Simulation summary

- Rh2Pt7 in Fmmm: PBEsol+DMFT γ$_{el}$ 51.075 mJ/(mol K²)
- Rh$_4$CoGa$_5$ in P4/mmm: PBEsol+DMFT γ$_{el}$ 11.34 mJ/(mol K²)
- NiCo in P2/m: PBEsol+DMFT γ$_{el}$ 41.54 mJ/(mol K²)
- VC in Cmcm, on the lattice of VB: PBEsol+DMFT γ$_{el}$ 4.596 mJ/(mol K²) [experiment: unstrained VC (Fm-3m): Sommerfeld coefficient = 3.14 mJ/(mol K²) (nearly stoichiometric, composition closest to 1:1)]